At the HSE06 level, PrCo2B2 (I4/mmm) (remark: other calculations of this phase find no net moment) shows a magnetic moment of 1.84 μB per formula unit. According to vdW-DF-cx, BaCa17Ga18Se18S27 (P3m1) has a net moment per formula unit of 0.00 μB. At the r2SCAN level, Tl2MnCl2Br4 (I4/mmm) (remark: other calculations of this phase find no net moment) shows a magnetic moment of 3.00 μB per formula unit. According to LDA, VSnS4 (P2/m) (remark: another spin order may be lower) has a net magnetic moment of 0.57 μB per formula unit.